α-V₂Mg₂O₇ by r²SCAN -> conventional cell volume 514.6 Å³, number of atoms in the cell 44, volume per atom 11.70 Å³
CdZnSr₄P₂As₂ [No. 6] by PBEsol -> unit-cell volume 278.6 Å³, number of formula units Z 1
Hg₃Mg₂O₅ [No. 139] by MACE-MPA-0 (machine-learned potential) -> volume of the unit cell 271.0 Å³, number of formula units Z 2
ZrCaO₃ [No. 167] by r²SCAN -> conventional cell volume (hexagonal axes, 30 atoms) 396.3 Å³
CaCsP [No. 129] by r2SCAN+D3(BJ)-ATM+SOC -> cell volume (6 atoms) 205.3 Å³, volume per atom 34.22 Å³
CaAl2Si2-type Cd₂BaAs₂ [No. 164] by LDA -> cell volume 129.5 Å³, number of atoms in the cell 5
InCu₆ [No. 225] by r²SCAN -> volume of the conventional unit cell (28 atoms) 398.4 Å³
PbCaNb2O6 [P4/mmm] by PBEsol -> cell volume V (10 atoms) 128.8 Å³
AlIn₆P₆Sb [No. 160] by MACE-MPA-0 (machine-learned potential) -> unit cell volume (hexagonal axes, 42 atoms) 1128 Å³, volume per atom 26.86 Å³
Ta₂AlLuN₄O₂ [No. 42] by MACE-MPA-0+D3(BJ) (machine-learned potential) -> conventional cell volume 483.6 Å³, number of formula units Z 4
Fe₂Sr₂O₅ [No. 46] by r2SCAN+U -> unit-cell volume 489.6 Å³, number of atoms in the cell 36
GaCoTeO₆ [No. 102] by r2SCAN+U -> unit cell volume (18 atoms) 179.6 Å³, volume per atom 9.980 Å³